DFT results

We ran r2SCAN on LaCu₂Ga₅ in No. 71 and found that its average atomic basin volume of lanthanum from Bader analysis is 22.7 Å3, its average atomic basin volume of copper from Bader analysis is 15.1 Å3 and its average atomic basin volume of gallium from Bader analysis is 17.4 Å3. When a (100)-oriented TaW surface in No. 227 (TaW-terminated, with TaW beneath) is calculated with r2SCAN, the direction-averaged surface stress (tensile positive) is 1.2 N/m. When LaSc₂Mg in No. 71 is calculated with r2SCAN, the G-modulus is 28.8 GPa, the E is 69.8 GPa, the Poisson's ratio σ is 0.21, the theoretical density is 3.81 g cm⁻³, the K is 39.8 GPa and the universal anisotropy index A^U is 1.9. When Ti₂AuZn₆ in No. 65 is calculated with r2SCAN, the DOS at the Fermi level is 0.47 per eV per atom.